Ru5 Si4 Ta1 (space group P4/mmm) by r2SCAN meta-GGA => volume of the unit cell (10 atoms) 129.9 Å³
C3 Ge1 Nb4 (space group P63/mmc) by DFT (PBEsol) => volume of the unit cell (16 atoms) 200.2 Å³
Ca2 Mn1 O3 (space group Immm) by HSE06 hybrid DFT => volume of the unit cell (Z = 2) 153.2 Å³
C40 tantalum disilicide (space group P6422) by HSE06 hybrid DFT => volume of the unit cell 129.5 Å³, number of atoms in the cell 9
Li3Bi2PS6 (space group P-3m1) by DFT (PBE) => volume of the unit cell (Z = 1) 239.5 Å³, volume per atom 19.96 Å³
Ba2 In1 Pd2 (space group Immm) by r2SCAN meta-GGA => volume of the unit cell (Z = 2) 284.4 Å³
ZrO(NO3)2 (zirconyl nitrate) (space group Pbcn) by r2SCAN+rVV10 => volume of the unit cell 466.0 Å³, number of atoms in the cell 40, volume per atom 11.65 Å³
Ca5Mg12Al12 (space group I-43m) by r2SCAN meta-GGA => volume of the unit cell 1236 Å³, number of formula units Z 2
Nb4 Ru1 (space group R-3m) by PET-OMAD-S (machine-learned potential) => volume of the unit cell (hexagonal axes, 15 atoms) 249.1 Å³
YbPO4 (ytterbium phosphate) (space group I41/amd) by PBE0 => volume of the unit cell 279.6 Å³, number of atoms in the cell 24
SbGa3Se4Te2 (space group Cm) by PET-MAD-S 1.6 (machine-learned potential) => volume of the unit cell (Z = 2) 594.6 Å³
Rb2TaSBr5 (space group I4mm) by DFT (PBEsol) => volume of the unit cell (Z = 2) 563.6 Å³
zincblende gallium nitride by DFT (PBE) => volume of the unit cell 94.14 Å³, number of formula units Z 4
Ti2Nb2C3 (space group R-3m) by r2SCAN meta-GGA => volume of the unit cell (hexagonal axes) 248.8 Å³, number of formula units Z 3
Hf1 Ni6 Sc3 Zr2 (space group C2/m) by PET-MAD-S 1.6 (machine-learned potential) => volume of the unit cell (24 atoms) 380.5 Å³
P4 S1 Ti2 (space group P-6m2) by DFT (PBEsol) => volume of the unit cell 147.6 Å³, number of atoms in the cell 7